## Ba3Pt7In2 in No. 166
r2SCAN meta-GGA results
energy above hull: 33 meV/atom
cohesive energy: 5.00 eV/atom
states at Fermi level: 0.46 per eV per atom
unenhanced Sommerfeld coefficient: 13.1 mJ/(mol K²)
density: 12.85 g/cm³
formation energy with spin-orbit coupling: -0.735 eV/atom

## NiRh3Pt4 in No. 139
r2SCAN meta-GGA results
energy above hull: 18 meV/atom
cohesive energy: 5.51 eV/atom
states at Fermi level: 1.22 per eV per atom
unenhanced Sommerfeld coefficient: 23.04 mJ/(mol K²)
density: 16.7 g/cm³
formation energy with spin-orbit coupling: -0.047 eV/atom

## Y2SeI2 in No. 166
r2SCAN+rVV10 results
energy above hull: 0.0 meV/atom
cohesive energy: 4.61 eV/atom
states at Fermi level: 0.32 per eV per atom
unenhanced Sommerfeld coefficient: 3.80 mJ/(mol K²)
density: 5.43 g/cm³
formation energy with spin-orbit coupling: -1.743 eV/atom

## CsCu2ICl2 in No. 11
r2SCAN+rVV10 results
vibrational entropy (50 K): 61.8 J/(mol K)
vibrational entropy (100 K): 131.4 J/(mol K)
vibrational entropy (200 K): 222.6 J/(mol K)
vibrational entropy (298 K): 279.6 J/(mol K)
vibrational entropy (600 K): 382.2 J/(mol K)
vibrational entropy (1000 K): 458.4 J/(mol K)

## SrSn5 in No. 71
r2SCAN meta-GGA results
energy above hull: 70 meV/atom
cohesive energy: 3.25 eV/atom
states at Fermi level: 0.40 per eV per atom
unenhanced Sommerfeld coefficient: 5.64 mJ/(mol K²)
density: 6.37 g/cm³
formation energy with spin-orbit coupling: -0.233 eV/atom

## V3Cu in No. 65
DFT (PBEsol) results
lowest optical phonon at the zone centre (negative if imaginary): 93.78 cm⁻¹
mean linear thermal expansion coefficient at 300 K: 9.041 10⁻⁶/K
mean Grüneisen parameter at 300 K: 1.637
heat capacity at constant pressure at 300 K: 95.24 J/(mol K)
entropy at 298.15 K: 111.88 J/(mol K)

## AgSnSe in No. 14
r2SCAN+rVV10 results
energy above hull: 112 meV/atom
cohesive energy: 3.32 eV/atom
states at Fermi level: 0.16 per eV per atom
unenhanced Sommerfeld coefficient: 1.14 mJ/(mol K²)
density: 6.87 g/cm³
formation energy with spin-orbit coupling: -0.202 eV/atom

## NiB4 in No. 166, under biaxial strain of +1% in the (0001) plane
PBEsol+DMFT results
electronic heat capacity coefficient γ: 2.005 mJ/(mol K²)

## La2Pd3GaSn4 in No. 115
r2SCAN meta-GGA results
energy above hull: 26 meV/atom
cohesive energy: 4.39 eV/atom
states at Fermi level: 0.38 per eV per atom
unenhanced Sommerfeld coefficient: 8.9 mJ/(mol K²)
density: 8.26 g/cm³
formation energy with spin-orbit coupling: -0.786 eV/atom

## GeP in R-3m
r2SCAN+rVV10 results
energy above hull: 18 meV/atom
cohesive energy: 3.81 eV/atom
states at Fermi level: 0.03 per eV per atom
unenhanced Sommerfeld coefficient: 0.16 mJ/(mol K²)
density: 3.94 g/cm³
experiment: GeP (tetragonal high-pressure phase (distorted NaCl), quenched, I4mm): density 4.9 g/cm³ (X-ray density)

## BaFe2Se4 in No. 87
PBEsol+DMFT results
remark: not the ground state
electronic heat capacity coefficient γ: 24.941 mJ/(mol K²)

## La2ScAu3Ga4 in No. 115
r2SCAN meta-GGA results
energy above hull: 76 meV/atom
cohesive energy: 4.11 eV/atom
states at Fermi level: 0.53 per eV per atom
unenhanced Sommerfeld coefficient: 12.4 mJ/(mol K²)
density: 9.24 g/cm³
formation energy with spin-orbit coupling: -0.781 eV/atom

## Ni2Sb2Te5 in No. 8
PET-MAD, harmonic, at constant volume, on a structure that the potential relaxed and DFT didn't results
harmonic heat capacity at 298 K by a learned potential: 217.8 J/(mol K)

## alpha-NaFeO2-type SrHfN2
r2SCAN meta-GGA results
vibrational entropy (50 K): 7.6 J/(mol K)
vibrational entropy (100 K): 27.2 J/(mol K)
vibrational entropy (200 K): 65.2 J/(mol K)
vibrational entropy (298 K): 95.2 J/(mol K)
vibrational entropy (600 K): 158.0 J/(mol K)
vibrational entropy (1000 K): 207.2 J/(mol K)

## LaPd2GaSi in P4/nmm
r2SCAN meta-GGA results
energy above hull: 0.0 meV/atom
cohesive energy: 4.85 eV/atom
states at Fermi level: 0.66 per eV per atom
unenhanced Sommerfeld coefficient: 7.75 mJ/(mol K²)
density: 7.89 g/cm³

## HfTi2Te6 in P-31m
r2SCAN+rVV10 results
energy above hull: 10 meV/atom
cohesive energy: 4.38 eV/atom
states at Fermi level: 0.37 per eV per atom
unenhanced Sommerfeld coefficient: 7.74 mJ/(mol K²)
density: 6.74 g/cm³
formation energy with spin-orbit coupling: -0.867 eV/atom

## Ir5Ni in P4/mmm
PBEsol+DMFT results
electronic heat capacity coefficient γ: 14.802 mJ/(mol K²)

## TaPtSi in No. 62
PET-OMAD-S (machine-learned potential) results
lowest optical phonon at the zone centre (negative if imaginary): 72.09 cm⁻¹
mean linear thermal expansion coefficient at 300 K: 9.310 10⁻⁶/K
mean Grüneisen parameter at 300 K: 2.363
heat capacity at constant pressure at 300 K: 69.36 J/(mol K)
entropy at 298.15 K: 99.06 J/(mol K)

## FeCo2 in P2/m
r2SCAN meta-GGA results
energy above hull: 58 meV/atom
cohesive energy: 4.80 eV/atom
states at Fermi level: 0.71 per eV per atom
unenhanced Sommerfeld coefficient: 5.01 mJ/(mol K²)
density: 8.56 g/cm³

## CaLaIrZn in No. 38
r2SCAN meta-GGA results
energy above hull: 0.0 meV/atom
cohesive energy: 4.19 eV/atom
states at Fermi level: 0.60 per eV per atom
unenhanced Sommerfeld coefficient: 5.68 mJ/(mol K²)
density: 7.37 g/cm³
formation energy with spin-orbit coupling: -0.519 eV/atom

## VWAl in I4mm
PBEsol+DMFT results
electronic heat capacity coefficient γ: 4.563 mJ/(mol K²)

## Pd2Zn3 in No. 166
r2SCAN meta-GGA results
energy above hull: 41 meV/atom
cohesive energy: 2.99 eV/atom
states at Fermi level: 0.18 per eV per atom
unenhanced Sommerfeld coefficient: 2.15 mJ/(mol K²)
density: 9.67 g/cm³

## TiRuPtGa in No. 119
r2SCAN meta-GGA results
energy above hull: 0.0 meV/atom
cohesive energy: 5.69 eV/atom
states at Fermi level: 0.26 per eV per atom
unenhanced Sommerfeld coefficient: 2.40 mJ/(mol K²)
density: 11.92 g/cm³
formation energy with spin-orbit coupling: -0.810 eV/atom

## CrB-type manganese monoboride (MnB)
PBEsol+DMFT results
electronic heat capacity coefficient γ: 18.010 mJ/(mol K²)
experiment: MnB (Pnma): Sommerfeld coefficient 5.48 mJ/(mol K²)